{"formula": "antifluorite disodium telluride", "case": "biaxially strained by -2.4% in the (001) plane", "xc": "GLLB-SC", "hole effective mass (harmonic mean over directions) [mₑ]": 0.822}